Computed values

At the DFT-PBEsol level, ZrCo$_{2}$Si$_{2}$ (Fmmm) shows a S-wave velocity of the polycrystalline material of 4.195 km s⁻¹ and an elastic Debye temperature θ$_{D}$ of 587.6 K.
At the DFT-PBEsol level, zinc telluride (F$\bar{4}$3m) (+3% uniaxial strain along [111]) shows a S-wave velocity of the polycrystalline material of 2.058 km s⁻¹ and an elastic Debye temperature θ$_{D}$ of 223.8 K. Experiment gives unstrained ZnTe (F-43m) a Debye temperature of 220 K.
According to DFT-PBEsol, Ti$_{3}$Ni$_{2}$ (P$\bar{3}$m1) has a S-wave velocity of the polycrystalline material of 2.377 km s⁻¹ and an elastic Debye temperature θ$_{D}$ of 325.6 K.
At the DFT-PBE level, SrPb3Te4 (Pm-3m) shows a S-wave velocity of the polycrystalline material of 1.724 km s⁻¹ and an elastic Debye temperature θ$_{D}$ of 172.9 K.
At the PET-OMAD-S (machine-learned potential) level, Be$_{2}$AlRh$_{3}$ (P$\bar{3}$m1) shows a S-wave velocity of the polycrystalline material of 3.391 km s⁻¹ and an elastic Debye temperature θ$_{D}$ of 500.1 K.
According to PET-OMAD-S (machine-learned potential), zinc-blende SnSi has a S-wave velocity of the polycrystalline material of 2.578 km s⁻¹ and an elastic Debye temperature θ$_{D}$ of 285.1 K.
According to DFT-PBEsol, InAlN2 (P3m1) (-1.6% biaxial strain in the (0001) plane) has a S-wave velocity of the polycrystalline material of 3.696 km s⁻¹ and an elastic Debye temperature θ$_{D}$ of 528.6 K.
According to DFT-PBEsol, layered LiRhO2 (R-3m) (-2% biaxial strain in the (0001) plane) has a S-wave velocity of the polycrystalline material of 2.852 km s⁻¹ and an elastic Debye temperature θ$_{D}$ of 455.7 K.